Computed values

With MS2, we obtain for GaInAl3P3As2 (Pm) (remark: doubtful: it includes the strain energy of another functional's geometry) an In4GaP3As2–Al4GaP3As2 mixing energy (R3m endmembers as reference) of 7.478 meV per atom.